First-principles data

Formula & Space group & Theory & Bulk modulus [GPa] \\
\hline
Al$_2$HfO$_5$ & #63 & DFT-r2SCAN & 178 \\